Simulation summary

With PET-MAD-S 1.6 (machine-learned potential), we obtain for TiGe (Fm3̄m) a cell volume V (8 atoms) of 136.9 Å³.
Calculations on Bi₂O₂Se (bismuth oxyselenide) (I4/mmm) with DFT-r2SCAN yield a unit cell volume of 186.6 Å³, a number of formula units Z of 2 and a volume per atom of 18.66 Å³.
Calculations on AlB₂N₃ (P6₃mc) with DFT-r2SCAN yield a unit-cell volume (12 atoms) of 88.92 Å³.
Calculations on Cd4S3Se (P3m1) with PET-MAD-S 1.6 (machine-learned potential) yield a unit cell volume of 209.4 Å³ and a number of atoms in the cell of 8.
Calculations on Ta₆Cu₄Ga₃ (P2₁2₁2₁) with DFT-r2SCAN yield a unit cell volume of 773.2 Å³ and a number of atoms in the cell of 52.
With DFT-r2SCAN, we obtain for CrNi₆In (P4/mmm) a unit cell volume of 94.00 Å³, a number of formula units Z of 1 and a volume per atom of 11.75 Å³.
Calculations on Ca₃Rh₂Sn₇ (Cmmm) with DFT-r2SCAN yield a volume of the unit cell of 602.9 Å³, a number of atoms in the cell of 24 and a volume per atom of 25.12 Å³.
With r2SCAN+D3(BJ), we obtain for SiSe2 (P63/mmc) (remark: doubtful: it relaxed to a cell whose proportions differ from the given one's by over 8%) a unit-cell volume (Z = 2) of 126.6 Å³.
With MS2, we obtain for Al₂SiS (I4̄2d) a conventional cell volume (16 atoms) of 345.6 Å³.
With DFT-PBEsol, we obtain for TaW3 (Cmmm) a cell volume V of 128.9 Å³ and a number of atoms in the cell of 8.
With DFT-r2SCAN, we obtain for Na₂AsF₅ (I4mm) a conventional cell volume (16 atoms) of 213.2 Å³ and a volume per atom of 13.33 Å³.
With HISS, we obtain for HfNb6C2N5 (Imm2) a volume of the conventional unit cell of 301.9 Å³ and a number of atoms in the cell of 28.
Calculations on gamma-indium monoselenide with PET-OMat-S+D3(BJ) (machine-learned potential) yield a volume of the unit cell (hexagonal axes) of 351.6 Å³ and a number of formula units Z of 6.
Calculations on CuCrTe₂ (R3m) with DFT-r2SCAN yield a cell volume V (hexagonal axes) of 286.3 Å³ and a number of atoms in the cell of 12.
Calculations on A15 trimolybdenum silicide with DFT-PBEsol yield a conventional cell volume (8 atoms) of 115.2 Å³ and a volume per atom of 14.40 Å³.
Calculations on Cu₂GaAlO₄ (P3̄m1) with DFT-PBEsol yield a unit cell volume of 83.18 Å³ and a number of formula units Z of 1.